First-principles data

monoclinic Dy₂O₃ (C2/m) was studied in DFT (r2SCAN), where its electronic dielectric constant equals 4.09, its ε_ion equals 17.2, its index of refraction equals 2.02, its birefringence δ equals 0.041, its below-gap reflectance equals 0.114 and its electronic part of the polarisability (αel) equals 8.28 Å³ per formula unit. In experiments on it, the refractive index is 2.035 (B, at 589 nm). In experiments on Dy2O3 (Ia-3), the electronic permittivity is 3.42 (optical region, evaporated thin film).

Within DFT (r2SCAN), LaMgB3O7 (Cmme) (at 600 K) is found to have a wavenumber below which modes carry 50% of the heat in a polycrystal with 100 nm grains of 218 cm^-1 and a wavenumber below which modes carry 90% of the heat in a polycrystal with 100 nm grains of 698 cm^-1.

the gadolinium chromium carbide GdCr₄C₄ (I4/m) was studied in vdW-DF2, where its calculated Eg equals 0.00 eV.

Within hybrid DFT (HSE06), the potassium sodium thallium fluoride KNa₂Tl₃F₆ (C2/m) is found to have a calculated Eg of 3.68 eV.

Within DFT (r2SCAN), a (100)-oriented surface of Sm₅Tl₃ intermetallic (I4/mcm) (outermost layer Sm, subsurface Tl) is found to have a surface energy of 1.14 J/m2.

Within hybrid DFT (HSE06), the (02-21) surface of delafossite LaCuO2 (R-3m) (ending in half a plane of La over O, from the bulk band edges) is found to have a valence band maximum below the vacuum level of 4.22 eV.

Within DFT (r2SCAN), Y2NiPd3Ga4 (P-4m2) is found to have a principal EFG component Vzz at the Y site of 3.54 ×10²¹ V/m², an Y-site field-gradient asymmetry parameter of 0.05, a principal EFG component Vzz at the Ni site of -1.17 ×10²¹ V/m², a Ni-site field-gradient asymmetry parameter of 0.00, an absolute value of the nuclear quadrupole coupling constant of nickel of 4.60 MHz and a highest pure quadrupole resonance frequency of nickel of 2.30 MHz.

SrBrCl (F-43m) was studied in hybrid DFT (HSE06), where its calculated smallest direct band-gap energy Eg,dir equals 6.22 eV and its calculated SOC-corrected band gap equals 5.90 eV.

Within DFT (r2SCAN), CaPt5In2 (I4/mmm) is found to have a ρ_calc of 14.92 g/cm3, a cohesive energy of 4.99 eV per atom and a density of states at the Fermi energy of 0.262 per eV per atom.

Within HSE06 + spin-orbit coupling, mobile electrons in Sr(AsF₆)F (P-1) is found to have an absolute Seebeck coefficient S(T = 900 K) at doping level N = 1e+18 cm⁻³ of -626 μV/K, an absolute Seebeck coefficient S(T = 900 K) at doping level N = 1e+19 cm⁻³ of -428 μV/K, an absolute Seebeck coefficient S(T = 900 K) at doping level N = 1e+20 cm⁻³ of -236 μV/K and an absolute Seebeck coefficient S(T = 900 K) at doping level N = 1e+21 cm⁻³ of -76 μV/K.

Within r2SCAN+U, CoPO4 (Pna21) is found to have an average Bader volume per Co atom of 9.9 Å3, an average Bader volume per P atom of 2.8 Å3 and an average Bader volume per O atom of 18.3 Å3.

a-(Al₂O₃)₀.₃₄₂(SiO₂)₀.₃₈₉(CaO)₀.₂₆₈ was studied in r2SCAN+rVV10 (remark: a learned potential made the glass), where its ε∞ equals 2.61 and its static dielectric constant (electronic + ionic) equals 7.90.

Within r2SCAN+U, the calcium vanadium oxide CaV₄O₈ (Cm) is found to have a ρ_calc of 4.25 g/cm3 and an energy relative to the most stable decomposition products of 99 meV/atom.

Within DFT (r2SCAN), MgRh₃ intermetallic (Imm2) is found to have a ratio of absorption cross-section to particle volume for a small sphere suspended in water at wavelengths of 400 to 700 nm of 10 μm²/μm³ and a ratio of absorption cross-section to particle volume for a small sphere suspended in water at wavelengths of 700 to 1350 nm of 2.8 μm²/μm³.

Within r2SCAN+rVV10, the thallium magnesium indium chloride TlMgInCl₆ (P-31c) is found to have a ΔHf of -1.66 eV per atom.

Within PBEsol + spin-orbit coupling, Y₂Pt₂In intermetallic (P4/mbm) is found to have an intraband plasma frequency Ωp of 3.8 eV, a ⟨v_F²⟩^(1/2) of 0.40 ×10⁶ m/s, a N_↑(EF) + N_↓(EF) of 0.74 per eV per atom, an EPC constant λ of 0.62, a λtr of 0.64 and a phonon energy at 50% of the integrated transport EPC strength λtr of 9.3 meV.